At the DFT (r2SCAN) level, AgMgY$_{2}$ (Fm$\bar{3}$m, #225) shows a volume of the unit cell of 409.4 Å³, a number of atoms in the cell of 16 and a volume per atom of 25.59 Å³.

At the DFT (PBEsol) level, BaMg2P2 (P-3m1) shows a cell volume (Z = 1) of 122.4 Å³.

According to DFT (r2SCAN), BeGa$_{2}$Ti$_{3}$ (P$\bar{3}$m1, #164) has a volume of the conventional unit cell of 88.21 Å³ and a number of atoms in the cell of 6.

According to AM05, CoSb2O6 (P42/mnm) has a volume of the unit cell (18 atoms) of 204.8 Å³.

At the DFT (r2SCAN) level, CuZnZr$_{4}$ (P4/mmm, #123) shows a unit cell volume of 119.0 Å³ and a number of atoms in the cell of 6.

According to MS-B86bl, Cl$_{6}$CsNb (F$\bar{4}$3m, #216) has a cell volume V (Z = 4) of 1406 Å³.

According to PBEsol+D3(BJ), Cl$_{2}$F$_{2}$Ge (Fdd2, #43) has a volume of the conventional unit cell of 885.8 Å³ and a number of formula units Z of 8.

At the hybrid DFT (HSE06) level, chalcopyrite AgInSe$_{2}$ shows a cell volume V (Z = 4) of 452.5 Å³ and a volume per atom of 28.28 Å³.

At the r2SCAN+rVV10 level, HLiSe (P$\bar{3}$m1, #164) shows a volume of the conventional unit cell (6 atoms) of 118.4 Å³ and a volume per atom of 19.74 Å³.

According to DFT (r2SCAN), Ga$_{3}$SiTc$_{2}$ (P4mm, #99) has a cell volume of 83.88 Å³ and a number of atoms in the cell of 6.

At the MACE-MPA-0 (machine-learned potential) level, Hg$_{3}$Mg$_{3}$S$_{4}$Te$_{2}$ (P3m1, #156) shows a unit cell volume (Z = 1) of 339.4 Å³ and a volume per atom of 28.28 Å³.

According to PET-OMat-S (machine-learned potential), TaN (P63/mmc) has a volume of the conventional unit cell of 43.67 Å³, a number of atoms in the cell of 4 and a volume per atom of 10.92 Å³.

At the PET-MAD-S 1.6 (machine-learned potential) level, ordered Cd$_{0.75}$Hg$_{0.25}$Te (P$\bar{4}$3m, #215) shows a conventional cell volume (8 atoms) of 282.3 Å³.

At the revPBE+D3 level, CsLaO$_{12}$P$_{4}$ (P2$_{1}$, #4) shows a cell volume V of 598.3 Å³, a number of formula units Z of 2 and a volume per atom of 16.62 Å³.

At the r2SCAN+rVV10 level, Bi$_{4}$KNaO$_{12}$V$_{2}$ (P1, #1) shows a unit cell volume of 315.8 Å³ and a number of atoms in the cell of 20.

According to r2SCAN+rVV10, CaO$_{4}$SiTl$_{2}$ (C222$_{1}$, #20) has a unit cell volume of 564.8 Å³ and a number of atoms in the cell of 32.

At the hybrid DFT (HSE06) level, Cd$_{2}$SSe$_{3}$Te$_{2}$Zn$_{4}$ (Cm, #8) shows a unit cell volume of 632.0 Å³ and a number of formula units Z of 2.

According to revTPSS, As$_{4}$Ge$_{3}$ (P$\bar{4}$3m, #215) has a cell volume V of 162.3 Å³ and a number of formula units Z of 1.

At the r2SCAN+U+rVV10 level, Cr$_{2}$CuNa$_{2}$O$_{8}$ (P$\bar{1}$, #2) shows a unit cell volume of 165.6 Å³ and a number of atoms in the cell of 13.

According to SevenNet-l3i5 (machine-learned potential), K$_{2}$O$_{3}$Pd (C2/m, #12) has a unit cell volume of 362.1 Å³ and a number of formula units Z of 4.

At the DFT (PBE) level, Na$_{2}$O$_{6}$TiW (R3, #146) shows a volume of the conventional unit cell (hexagonal axes, Z = 3) of 349.8 Å³.

According to r2SCAN+rVV10, MoS$_{2}$Se$_{2}$Sn (Pm, #6) has a unit cell volume (6 atoms) of 132.5 Å³.

According to PET-OMat-S+D3(BJ) (machine-learned potential), TeZn (F$\bar{4}$3m, #216) has a unit cell volume of 225.6 Å³ and a number of formula units Z of 4.

According to r2SCAN+SOC, ZrTi2Nb6 (C2/m) has a cell volume (18 atoms) of 329.9 Å³ and a volume per atom of 18.33 Å³.

According to optB88-vdW, Mg$_{2}$S$_{3}$Se$_{2}$Sn$_{3}$ (R$\bar{3}$m, #166) has a volume of the unit cell (hexagonal axes, 30 atoms) of 701.7 Å³ and a volume per atom of 23.39 Å³.

According to MACE-MPA-0 (machine-learned potential), Mg$_{2}$Se$_{5}$Zn$_{3}$ (R3m, #160) has a cell volume V (hexagonal axes) of 753.4 Å³ and a number of formula units Z of 3.

According to DFT (LDA), BiI$_{2}$PSe$_{2}$ (Pm, #6) has a cell volume V of 183.5 Å³ and a number of atoms in the cell of 6.

At the DFT (r2SCAN) level, Au$_{4}$In$_{3}$Pb$_{3}$ (P3m1, #156) shows a cell volume (Z = 1) of 251.8 Å³ and a volume per atom of 25.18 Å³.

At the DFT (r2SCAN) level, HfSc$_{5}$Zn$_{4}$ (P4/mmm, #123) shows a unit cell volume (Z = 1) of 194.5 Å³ and a volume per atom of 19.45 Å³.

At the hybrid DFT (HSE06) level, NbNi$_{2}$ (Fmmm, #69) shows a cell volume (Z = 4) of 154.5 Å³.

At the optB88-vdW level, MoNbS$_{4}$ (Cm, #8) shows a cell volume of 224.6 Å³ and a number of formula units Z of 2.

According to DFT (r2SCAN), Al$_{3}$LuNi$_{2}$ (P6/mmm, #191) has a volume of the unit cell (18 atoms) of 274.1 Å³.